DFT results

PBE gives Nb6NiZn (Pm-3, cubic) a unit cell volume (8 atoms) of 134.6 Å³.
PBEsol gives Sr2ZrSnO6 (I4/m, tetragonal) a volume of the unit cell of 269.3 Å³ and a number of formula units Z of 2.
mBEEF gives YScCS (P6_3mc, hexagonal) a unit cell volume (Z = 2) of 138.9 Å³.
SCAN predicts that Rh2ZnSi (P4/mmm, tetragonal) has a unit-cell volume of 51.12 Å³ and a number of atoms in the cell of 4.
rVV10 gives V2PtS2Se4 (P3m1, trigonal) a cell volume of 185.7 Å³, a number of formula units Z of 1 and a volume per atom of 20.63 Å³.
GAM predicts that vanadium dioxide (VO2) (C2/m, monoclinic) has a unit cell volume (Z = 6) of 194.2 Å³.
PBEsol gives Cd6RuPtC2 (P4/mmm, tetragonal) a volume of the conventional unit cell of 170.5 Å³ and a number of formula units Z of 1.
r2SCAN predicts that silver sulfide (Ag2S) (Cmcm, orthorhombic) has a unit-cell volume (12 atoms) of 244.6 Å³.
PBEsol predicts that Pd6InBBi (P-6, hexagonal) has a conventional cell volume of 139.0 Å³, a number of atoms in the cell of 9 and a volume per atom of 15.44 Å³.
SevenNet-l3i5 (machine-learned potential) gives Sc4O3Se3 (R32, rhombohedral) a unit cell volume (hexagonal axes) of 525.6 Å³, a number of atoms in the cell of 30 and a volume per atom of 17.52 Å³.
r2SCAN predicts that KBiNb2O6 (P4mm, tetragonal) has a conventional cell volume (Z = 1) of 134.5 Å³ and a volume per atom of 13.45 Å³.
PW91 predicts that InY2AlN4 (P3m1) has a unit cell volume of 128.0 Å³, a number of formula units Z of 1 and a volume per atom of 16.00 Å³.
r2SCAN predicts that NiAs-type chromium monotelluride has a cell volume of 95.00 Å³, a number of atoms in the cell of 4 and a volume per atom of 23.75 Å³.
PBEsol gives HfZrTaNbSn2 (C2, monoclinic) a unit cell volume of 246.0 Å³ and a number of formula units Z of 2.
r2SCAN+rVV10 gives WCu4Al3 (I4/mmm, tetragonal) a unit cell volume (Z = 2) of 208.2 Å³.
HSEsol predicts that BiTeOF7 (P-1, triclinic) has a conventional cell volume (Z = 2) of 345.8 Å³.
PBE gives PbBi2S4 (Pnma) (remark: it relaxed far from the starting structure) a volume of the unit cell (28 atoms) of 752.1 Å³ and a volume per atom of 26.86 Å³.
r2SCAN predicts that copper metavanadate (CuV2O6) (C2/c, monoclinic) has a unit cell volume (Z = 4) of 469.4 Å³.
r2SCAN gives BaSrSe2O8 (P-3m1, trigonal) a unit cell volume of 223.7 Å³ and a number of formula units Z of 1.
SevenNet-0 (machine-learned potential) predicts that Co5Cu3 (Fmm2, orthorhombic) has a cell volume V (Z = 4) of 363.7 Å³.
PET-MAD-S 1.6 (machine-learned potential) gives MgHgTe2 (P-4m2, tetragonal) a volume of the unit cell (4 atoms) of 138.4 Å³.
EAM (force field) gives L10 iron platinum (P4/mmm, tetragonal) a volume of the unit cell (2 atoms) of 25.69 Å³.
r2SCAN+rVV10 gives Cu2WS7 (P2_1, monoclinic) a volume of the unit cell of 462.4 Å³ and a number of atoms in the cell of 20.
PBE gives potassium iodide (KI) (Fm-3m, cubic) a unit cell volume of 371.2 Å³ and a number of formula units Z of 4.
PET-MAD-S 1.6+D3(BJ) (machine-learned potential) gives Al4SeS3Cl4 (P3m1, trigonal) a volume of the unit cell of 284.8 Å³, a number of atoms in the cell of 12 and a volume per atom of 23.73 Å³.
r2SCAN+U+rVV10 predicts that iron(III) tantalate (FeTaO4) (P2_1/c, monoclinic) has a cell volume V of 284.9 Å³ and a number of atoms in the cell of 24.
r2SCAN+rVV10 predicts that CuGaGeP3 (P2) has a volume of the unit cell of 1359 Å³, a number of atoms in the cell of 72 and a volume per atom of 18.88 Å³.
r2SCAN+rVV10 gives molybdenum trioxide (MoO3) (P2_1/c, monoclinic) a unit-cell volume of 201.9 Å³ and a number of atoms in the cell of 16.
r2SCAN gives MgAg2SnTe2Se2 (Fmm2) a unit cell volume of 970.8 Å³ and a number of formula units Z of 4.
AM05 predicts that EuCdGeSe4 (Ama2) has a cell volume (Z = 4) of 739.8 Å³ and a volume per atom of 26.42 Å³.
r2SCAN predicts that K2NiF4-type Rb2ZnF4 (I4/mmm) has a unit cell volume of 233.4 Å³ and a number of formula units Z of 2.
r2SCAN gives Cr5Te4Se4 (C2/m, monoclinic) a cell volume V of 595.7 Å³ and a number of atoms in the cell of 26.